Within r²SCAN, Ca6Ge2ON (Fm-3m) is found to have an E above hull of 0.0 meV/atom, a cohesive energy (E_coh) of 4.11 eV/atom, a N(EF) of 0.48 per eV per atom, a bare electronic specific heat coefficient γ of 11.4 mJ/(mol K²) and a density ρ of 3.23 g/cm3.
Within r2SCAN+rVV10, rhombohedral TlPd2K2 (R-3m, #166) is found to have an E above hull of 26 meV/atom, a cohesive energy (E_coh) of 2.76 eV/atom, a N(EF) of 0.46 per eV per atom, a bare electronic specific heat coefficient γ of 5.35 mJ/(mol K²), a density ρ of 4.38 g/cm3 and an energy of formation including the spin-orbit interaction of -0.151 eV/atom.
tetragonal AuCu6Pd (P4/mmm, #123) was studied in r²SCAN, where its E above hull equals 0.0 meV/atom, its cohesive energy (E_coh) equals 3.94 eV/atom, its N(EF) equals 0.24 per eV per atom, its bare electronic specific heat coefficient γ equals 4.48 mJ/(mol K²), its density ρ equals 11.2 g/cm3 and its energy of formation including the spin-orbit interaction equals -0.086 eV/atom.
When TiSi2 (orthorhombic, Fddd) is measured, the standard entropy is 61.1 J/(mol K) (298 K). Within a learned potential, harmonic, on a structure that the potential relaxed and DFT didn't, C49 TiSi2 (Cmcm) is found to have an upper edge divided by lower edge of the lowest-frequency gap in the phonon spectrum computed with a machine-learning force field (1 without a gap) of 1, a zero-point energy from a machine-learned potential of 54.3 meV/atom and a vibrational entropy at 298 K from a machine-learning potential of 59.1 J/(mol K).
monoclinic FeLi4SbO6 (C2, #5) was studied in r2SCAN+U, where its Cv (T = 50 K) equals 18 J/(mol K), its Cv (T = 100 K) equals 73 J/(mol K), its Cv (T = 200 K) equals 175 J/(mol K), its Cv (T = 298 K) equals 228 J/(mol K), its Cv (T = 600 K) equals 278 J/(mol K) and its Cv (T = 1000 K) equals 292 J/(mol K).
Na2UO2(BO3) (Cmcm) was studied in r2SCAN+U, where its Cv (T = 50 K) equals 40.5 J/(mol K), its Cv (T = 100 K) equals 90.9 J/(mol K), its Cv (T = 200 K) equals 142.2 J/(mol K), its Cv (T = 298 K) equals 167.4 J/(mol K), its Cv (T = 600 K) equals 201.6 J/(mol K) and its Cv (T = 1000 K) equals 215.1 J/(mol K).
Within PBEsol+DMFT, tetragonal InZnAgTi (P4mm, #99) is found to have a coefficient of the T-linear term in the electronic heat capacity of 8.132 mJ/(mol K²).
Within r²SCAN, Cu2Al3 with Fe on 1 of 8 Cu sites is found to have a volume change on formation from the elements of 1.85 %, a ΔfH of -0.226 eV/atom and an energy above competing phases of -0.016 eV/atom.
cubic Au3Lu3Sb4 (I-43d, #220) was studied in r²SCAN, where its Cv (T = 50 K) equals 134 J/(mol K), its Cv (T = 100 K) equals 207 J/(mol K), its Cv (T = 200 K) equals 237 J/(mol K), its Cv (T = 298 K) equals 244 J/(mol K), its Cv (T = 600 K) equals 248 J/(mol K) and its Cv (T = 1000 K) equals 249 J/(mol K).
Within r2SCAN+rVV10, trigonal GeSiTe3 (P-31m, #162) is found to have a Cv (T = 50 K) of 59.0 J/(mol K), a Cv (T = 100 K) of 90.5 J/(mol K), a Cv (T = 200 K) of 111.0 J/(mol K), a Cv (T = 298 K) of 117.5 J/(mol K), a Cv (T = 600 K) of 123.0 J/(mol K) and a Cv (T = 1000 K) of 124.0 J/(mol K).
tetragonal Mn4NiO5 (I4/m, #87) (element: O) was studied in harmonic phonons (r2SCAN+U, with PBEsol+U's Born charges), where its r2SCAN+U top-to-bottom frequency ratio of the first phonon gap (1 if gapless) equals 1, its zero-point vibrational energy (ZPVE) calculated with r2SCAN+U equals 51.6 meV/atom, its lattice vibrational entropy at 298 K from r²SCAN+U harmonic phonons equals 222 J/(mol K), its r2SCAN+U harmonic constant-volume heat capacity at 298 K equals 212 J/(mol K), its oxygen phonon band centre calculated with r2SCAN+U equals 361 cm^-1 and its mean force constant of the oxygen sublattice at the r²SCAN+U level equals 131 N/m.
tetragonal SnZn4Au3La2 (P-4m2, #115) was studied in r²SCAN, where its E above hull equals 38 meV/atom, its cohesive energy (E_coh) equals 3.32 eV/atom, its N(EF) equals 0.63 per eV per atom, its bare electronic specific heat coefficient γ equals 14.8 mJ/(mol K²), its density ρ equals 9.82 g/cm3 and its energy of formation including the spin-orbit interaction equals -0.612 eV/atom.
cubic AlCuPdMg (F-43m, #216) was studied in r²SCAN, where its E above hull equals 35 meV/atom, its cohesive energy (E_coh) equals 3.84 eV/atom, its N(EF) equals 0.28 per eV per atom, its bare electronic specific heat coefficient γ equals 2.64 mJ/(mol K²) and its density ρ equals 6.39 g/cm3.
VFeRhPt (Pmmm) was studied in r²SCAN, where its E above hull equals 0.0 meV/atom, its cohesive energy (E_coh) equals 5.60 eV/atom, its N(EF) equals 0.48 per eV per atom, its bare electronic specific heat coefficient γ equals 4.56 mJ/(mol K²), its density ρ equals 12.29 g/cm3 and its energy of formation including the spin-orbit interaction equals -0.477 eV/atom.
tetragonal Ga2FeLa2Ge4 (I4/mmm, #139) was studied in r²SCAN, where its E above hull equals 111 meV/atom, its cohesive energy (E_coh) equals 4.22 eV/atom, its N(EF) equals 0.45 per eV per atom, its bare electronic specific heat coefficient γ equals 9.45 mJ/(mol K²) and its density ρ equals 6.99 g/cm3.
monoclinic Rh2Sr2As (C2/c, #15) was studied in r²SCAN, where its E above hull equals 64 meV/atom, its cohesive energy (E_coh) equals 4.17 eV/atom, its N(EF) equals 0.15 per eV per atom, its bare electronic specific heat coefficient γ equals 1.75 mJ/(mol K²) and its density ρ equals 6.69 g/cm3.
orthorhombic Ga2Mo (Cmcm, #63) was studied in r²SCAN, where its E above hull equals 0.0 meV/atom, its cohesive energy (E_coh) equals 3.95 eV/atom, its N(EF) equals 0.28 per eV per atom, its bare electronic specific heat coefficient γ equals 1.98 mJ/(mol K²) and its density ρ equals 8.64 g/cm3.
Within r²SCAN, cubic ZnIrHfSc (F-43m, #216) is found to have an E above hull of 49 meV/atom, a cohesive energy (E_coh) of 5.45 eV/atom, a N(EF) of 0.39 per eV per atom, a bare electronic specific heat coefficient γ of 3.64 mJ/(mol K²), a density ρ of 11.42 g/cm3 and an energy of formation including the spin-orbit interaction of -0.710 eV/atom.
tetragonal ordered Mg0.5Cd0.5SnP2 (I-4, #82) was studied in r2SCAN+rVV10, where its 50 K vibrational entropy equals 16.0 J/(mol K), its 100 K vibrational entropy equals 41.6 J/(mol K), its 200 K vibrational entropy equals 87.2 J/(mol K), its 298 K vibrational entropy equals 120.8 J/(mol K), its 600 K vibrational entropy equals 186.4 J/(mol K) and its 1000 K vibrational entropy equals 236.4 J/(mol K).
Within r2SCAN+rVV10, orthorhombic KN3H8 (C2221, #20) is found to have a 50 K vibrational entropy of 16 J/(mol K), a 100 K vibrational entropy of 53 J/(mol K), a 200 K vibrational entropy of 122 J/(mol K), a 298 K vibrational entropy of 176 J/(mol K), a 600 K vibrational entropy of 294 J/(mol K) and a 1000 K vibrational entropy of 400 J/(mol K).
Within PBEsol+DMFT, hexagonal ordered V2CS0.5Se0.5 (P-6m2, #187) (at the lattice parameters of Ti4C2SSe) is found to have a coefficient of the T-linear term in the electronic heat capacity of 10.336 mJ/(mol K²).
Within r²SCAN, orthorhombic CuCo2Hf3 (Cmmm, #65) is found to have an E above hull of 38 meV/atom, a cohesive energy (E_coh) of 5.70 eV/atom, a N(EF) of 0.48 per eV per atom, a bare electronic specific heat coefficient γ of 6.72 mJ/(mol K²), a density ρ of 12.25 g/cm3 and an energy of formation including the spin-orbit interaction of -0.305 eV/atom.
CaY6Te8 (Fm-3m) was studied in r2SCAN+rVV10, where its E above hull equals 24 meV/atom, its cohesive energy (E_coh) equals 4.88 eV/atom, its N(EF) equals 0.32 per eV per atom, its bare electronic specific heat coefficient γ equals 11.2 mJ/(mol K²), its density ρ equals 5.74 g/cm3 and its energy of formation including the spin-orbit interaction equals -1.654 eV/atom.
Within PBEsol+DMFT, tetragonal Al4Rh (I4/m, #87) is found to have a coefficient of the T-linear term in the electronic heat capacity of 4.485 mJ/(mol K²).
A (110) slab of cubic GaZnIrTi (F-43m, #216) (6.5 Å slab) was studied in PBEsol+DMFT, where its coefficient of the T-linear term in the electronic heat capacity equals 7.312 mJ/(mol K²).
A sheet of tetragonal RhFeSe2 (P-4m2, #115) (1 monolayer) was studied in PBEsol+DMFT, where its coefficient of the T-linear term in the electronic heat capacity equals 5.288 mJ/(mol K²).
PdPtCu2O4 (P2/m) (-1% uniaxial strain along [001]) was studied in PBEsol+DMFT, where its coefficient of the T-linear term in the electronic heat capacity equals 35.208 mJ/(mol K²).
Within r²SCAN, orthorhombic Pd4Ba3As4 (Pmmm, #47) is found to have an E above hull of 0.0 meV/atom, a cohesive energy (E_coh) of 4.07 eV/atom, a N(EF) of 0.32 per eV per atom, a bare electronic specific heat coefficient γ of 8.1 mJ/(mol K²) and a density ρ of 7.28 g/cm3.
tetragonal Ga3Co4V (I4/mmm, #139) was studied in PBEsol+DMFT, where its coefficient of the T-linear term in the electronic heat capacity equals 48.696 mJ/(mol K²).
tetragonal Co5NbTi4 (P4/mmm, #123) (at p = 8 GPa) was studied in PBEsol+DMFT, where its coefficient of the T-linear term in the electronic heat capacity equals 45.00 mJ/(mol K²).
Within r²SCAN, Sr2Mn12P7 (P-6) is found to have an E above hull of 70 meV/atom, a cohesive energy (E_coh) of 3.79 eV/atom, a N(EF) of 0.52 per eV per atom, a bare electronic specific heat coefficient γ of 25.8 mJ/(mol K²) and a density ρ of 5.48 g/cm3.
Within r²SCAN, Mo2Ni3Pt4 (C2/m) is found to have an E above hull of 14 meV/atom, a cohesive energy (E_coh) of 5.57 eV/atom, a N(EF) of 0.57 per eV per atom, a bare electronic specific heat coefficient γ of 12.15 mJ/(mol K²), a density ρ of 15.51 g/cm3 and an energy of formation including the spin-orbit interaction of -0.239 eV/atom.